Simulation summary

Q: What does DFT-r2SCAN give for Ni₅Si₃ in Cmmm?
A: The wavelength (dip in reflectance) is 750 nm and the reflectance (dip in reflectance) is 47 %.

Q: What does PBEsol+DMFT give for Li₁₄MnCuO₉ in P3 (+3% biaxial strain in (0001), no Poisson relaxation)?
A: The largest lasting moment of a d shell in the paramagnet is 4.731 μB and the largest instantaneous moment of a d shell is 4.757 μB.

Task: estimate the DFT-r2SCAN result for Ti₃VAl₂C₂ in P3m1.
Answer: absorption of a small sphere in water (400 to 700 nm) 13 μm²/μm³ and absorption of a small sphere in water (700 to 1350 nm) 5.8 μm²/μm³

Q: What does r²SCAN+rVV10 give for Bi₂Ge₃Se₆ in R3m?
A: The net magnetic moment is 0.00 μB/atom.